With r²SCAN+U, we obtain for a (110)-oriented surface of vanadium tungsten oxide VWO₄ [I4₁md, no. 109] (outermost layer 2 O, subsurface VW, from the bulk band edges) a surface ionisation energy of 5.58 eV. With r²SCAN, against HSE06's band edges, we obtain for substitutional Cr on the Lu site in M-fergusonite LuNbO₄ a donor ionization energy of 3.83 eV, an acceptor ionisation energy (E_A − E_V) of 3.94 eV, a distance of the deepest charge transition level from the closer band edge of 1.40 eV, a photon energy ħω_max at the maximum of the defect emission band of 2.72 eV and a classical barrier for nonradiative carrier capture of 1.67 eV. Calculations on Si on C's site next to interstitial C in C [Fd-3m] with DFT (r2SCAN) yield a binding energy E_b (energy cost of separating the pair) for (Si(C)-Cᵢ)⁺ formed from Si(C)⁰ + Cᵢ⁺ of 1.04 eV, a binding energy E_b (energy cost of separating the pair) for (Si(C)-Cᵢ)⁰ formed from Si(C)⁰ + Cᵢ⁰ of 1.18 eV and a binding energy E_b (energy cost of separating the pair) for (Si(C)-Cᵢ)²⁻ formed from Si(C)⁰ + Cᵢ²⁻ of 2.92 eV. With DFT (r2SCAN), we obtain for BaCdPF [P4/nmm, no. 129] a bulk modulus of 53 GPa.